First-principles data

Calculations on tetragonal MgBePbGeP4 (I-4) with LDA yield a volume of the conventional unit cell (16 atoms) of 331.4 Å³ and a volume per atom of 20.71 Å³.
Calculations on monoclinic Yb2Si5N8 (Cc) with r2SCAN yield a volume of the conventional unit cell of 720.0 Å³, a number of atoms in the cell of 60 and a volume per atom of 12.00 Å³.
With HSE06, we obtain for Cd3Sc3Bi3SeS2 (Cm) a volume of the conventional unit cell of 769.6 Å³ and a number of atoms in the cell of 24.
With r2SCAN, we obtain for rock-salt ZrN (Fm-3m) a volume of the conventional unit cell of 96.56 Å³ and a number of formula units Z of 4.
With GFN1-xTB (tight binding), we obtain for MoSnPt3Se10 (P3m1) a volume of the conventional unit cell of 284.3 Å³ and a number of formula units Z of 1.
Calculations on cubic titanium carbide (Ti2C) (Fd-3m) with PBE yield a volume of the conventional unit cell (Z = 16) of 643.6 Å³ and a volume per atom of 13.41 Å³.
With HSE06, we obtain for tetragonal TiNbAl2 intermetallic (P4/mmm) a volume of the conventional unit cell of 64.74 Å³ and a number of formula units Z of 1.
Calculations on rhombohedral potassium uranium sulfide (KU2S6) (R32) with r2SCAN yield a volume of the conventional unit cell (hexagonal axes) of 787.0 Å³, a number of atoms in the cell of 27 and a volume per atom of 29.15 Å³.
With PET-OMat-S (machine-learned potential), we obtain for O'3-NaNiO2 (C2/m) (remark: not the ground state) a volume of the conventional unit cell (8 atoms) of 81.83 Å³.
Calculations on MgB2F8 (P-3m1) with PBE+D3(BJ) yield a volume of the conventional unit cell (11 atoms) of 134.0 Å³.
Calculations on ZrICl (Cm) with LDA yield a volume of the conventional unit cell (Z = 4) of 311.5 Å³ and a volume per atom of 25.96 Å³.
With HSE06+D3(BJ), we obtain for rhombohedral ordered InSbS1.5Se1.5 (R3m) a volume of the conventional unit cell (hexagonal axes, 30 atoms) of 707.9 Å³.
With r2SCAN, we obtain for cubic potassium sulfide (K2S) (Fm-3m) a volume of the conventional unit cell of 405.4 Å³ and a number of formula units Z of 4.
Calculations on Zr2TiNbGe2 (P-4m2) with HISS yield a volume of the conventional unit cell of 108.5 Å³, a number of atoms in the cell of 6 and a volume per atom of 18.08 Å³.
Calculations on monoclinic ordered Zr1.5Ti0.5CoNiGe2 (Pm) with PBEsol yield a volume of the conventional unit cell of 176.6 Å³ and a number of atoms in the cell of 12.
With PBE, we obtain for trigonal ruthenium zirconium nickel silicide (RuZr3Ni2Si3) (P3m1) a volume of the conventional unit cell of 155.9 Å³, a number of formula units Z of 1 and a volume per atom of 17.32 Å³.
With r2SCAN, we obtain for ZrMnCoGe (F-43m) a volume of the conventional unit cell of 216.2 Å³ and a number of atoms in the cell of 16.
Calculations on monoclinic gadolinium tin oxide (GdSnO) (C2/m) with PBEsol yield a volume of the conventional unit cell of 247.2 Å³ and a number of atoms in the cell of 12.
With r2SCAN+rVV10, we obtain for triclinic C30H22 (P-1) a volume of the conventional unit cell (52 atoms) of 482.0 Å³ and a volume per atom of 9.270 Å³.
With r2SCAN, we obtain for Mg3S2Se (R3m) a volume of the conventional unit cell (hexagonal axes, Z = 3) of 429.3 Å³ and a volume per atom of 23.85 Å³.
With vdW-DF-cx, we obtain for cubic ZrHg3 intermetallic (Pm-3m) a volume of the conventional unit cell (Z = 1) of 84.04 Å³.
With PBEsol, we obtain for fcc Cu a volume of the conventional unit cell (4 atoms) of 45.04 Å³.
With PBE, we obtain for trigonal barium cadmium phosphide (BaCd2P2) (P-3m1) a volume of the conventional unit cell of 130.4 Å³ and a number of formula units Z of 1.
With PET-OMAD-S (machine-learned potential), we obtain for monoclinic Au4Ag2Cd3 intermetallic (C2/m) a volume of the conventional unit cell (Z = 2) of 317.5 Å³.
Calculations on tetragonal CdTl2SnPo4 (I-42m) with r2SCAN+rVV10 yield a volume of the conventional unit cell (Z = 2) of 548.8 Å³.
With r2SCAN+rVV10, we obtain for trigonal CSe2 (P-3m1) a volume of the conventional unit cell of 50.28 Å³, a number of atoms in the cell of 3 and a volume per atom of 16.76 Å³.
With r2SCAN, we obtain for rhombohedral lithium yttrium telluride (LiYTe2) (R-3m) a volume of the conventional unit cell (hexagonal axes) of 348.0 Å³ and a number of atoms in the cell of 12.
With r2SCAN, we obtain for hexagonal yttrium nickel silicide (YNi3Si2) (P6/mmm) a volume of the conventional unit cell (6 atoms) of 82.38 Å³.
With SG4, we obtain for orthorhombic Sc2Co2Zn intermetallic (Immm) a volume of the conventional unit cell of 151.8 Å³ and a number of formula units Z of 2.
Calculations on monoclinic ordered Ga0.25Al0.75As0.25Sb0.75 (Cm) with LDA yield a volume of the conventional unit cell (16 atoms) of 432.9 Å³.
With PET-OMat-S (machine-learned potential), we obtain for ZrTi3Ta4Ge4 (Amm2) a volume of the conventional unit cell (24 atoms) of 424.4 Å³ and a volume per atom of 17.68 Å³.
Calculations on rhombohedral Rb3Cu3Bi2 intermetallic (R-3m) with r2SCAN+rVV10 yield a volume of the conventional unit cell (hexagonal axes, Z = 3) of 751.2 Å³.